Calculated properties

Within MACE-MPA-0+D3(BJ) (machine-learned potential), Ca$_{2}$CdZnTe$_{2}$Se$_{2}$ [Pmm2, no. 25] is found to have a unit cell volume of 266.6 Å³ and a number of formula units Z of 1.
Within r²SCAN, PdCu$_{4}$ [P4$_{2}$/m, no. 84] is found to have a unit cell volume (Z = 4) of 244.4 Å³.
Within PBE+D3, BaCu$_{2}$S$_{2}$ [I4/mmm, no. 139] is found to have a unit cell volume (10 atoms) of 190.4 Å³.
TaNb$_{5}$Al$_{7}$ [R3m, no. 160] was studied in GGA-PBEsol, where its unit cell volume (hexagonal axes) equals 625.8 Å³ and its number of formula units Z equals 3.
Ac$_{2}$Ni$_{2}$Cl [P-6m2, no. 187] was studied in r2SCAN+rVV10, where its unit cell volume equals 126.8 Å³, its number of formula units Z equals 1 and its volume per atom equals 25.35 Å³.
Within PET-MAD-S 1.6+D3(BJ) (machine-learned potential), Al$_{2}$B$_{2}$N$_{2}$SbAs [Pmm2, no. 25] is found to have a unit cell volume (Z = 1) of 136.5 Å³ and a volume per atom of 17.06 Å³.
Nb$_{8}$Au [I4/mmm, no. 139] was studied in GFN1-xTB (tight binding), where its unit cell volume equals 324.9 Å³, its number of formula units Z equals 2 and its volume per atom equals 18.05 Å³.
Within AM05, Y$_{2}$W [I4/mmm, no. 139] is found to have a unit cell volume of 151.3 Å³, a number of atoms in the cell of 6 and a volume per atom of 25.22 Å³.
CsAgCl$_{2}$ [P4/nmm, no. 129] was studied in SevenNet-0 (machine-learned potential), where its unit cell volume (8 atoms) equals 266.1 Å³.
antimony sesquioxide [P-3m1, no. 164] was studied in GGA-PBEsol, where its unit cell volume (5 atoms) equals 69.29 Å³.
Within r2SCAN+rVV10, CsPbI$_{2}$Cl [P4/mmm, no. 123] is found to have a unit cell volume (Z = 1) of 222.7 Å³ and a volume per atom of 44.53 Å³.
Within PET-OMat-S (machine-learned potential), ZnHgSi2P4 [I-4] is found to have a unit cell volume of 327.7 Å³ and a number of formula units Z of 2.
ordered ZnTe$_{0.5}$Se$_{0.5}$ [P3m1, no. 156] was studied in r2SCAN+rVV10, where its unit cell volume (4 atoms) equals 101.0 Å³.
Hf$_{2}$TiSnSe$_{8}$ [C2/m, no. 12] was studied in optPBE-vdW, where its unit cell volume equals 626.2 Å³ and its number of formula units Z equals 2.
Cs$_{2}$CaSiO$_{4}$ [Cmc2$_{1}$, no. 36] was studied in r²SCAN, where its unit cell volume (32 atoms) equals 660.8 Å³.
NbMo$_{5}$ [C2/m, no. 12] was studied in GGA-PBEsol, where its unit cell volume equals 187.8 Å³, its number of atoms in the cell equals 12 and its volume per atom equals 15.65 Å³.